compound	space group	theory	result
Os$_{3}$Ba$_{4}$O$_{12}$	#166	DFT-r2SCAN	unit-cell volume (hexagonal axes) 784.3 Å³; number of formula units Z 3
sodalite-type Mg$_{4}$P$_{6}$N$_{12}$S	-	DFT-PBEsol	unit-cell volume 572.0 Å³; number of formula units Z 2; volume per atom 12.44 Å³
Sn3SSeTe	C2	PET-OMAD-S (machine-learned potential)	unit-cell volume (Z = 2) 323.8 Å³; volume per atom 26.98 Å³
TiSSe	#156	PBE+D3(BJ)	unit-cell volume 288.8 Å³; number of atoms in the cell 15; volume per atom 19.25 Å³